Crystal & Space group & Method & Remark & Result \\
\hline
K$_{2}$SrCdBiSb & No. 26 & r2SCAN+rVV10 shifted to the HSE06 gap & - & n (E ∥ a, λ = 589 nm) 4.04; RI at 589 nm (along b) 3.71; c-axis refractive index at 589 nm 3.80 \\
CdZn3S3Se & P3m1 & PET-OMAD-S (machine-learned potential) & without LO-TO splitting & highest Γ-point phonon frequency 327 cm-1 \\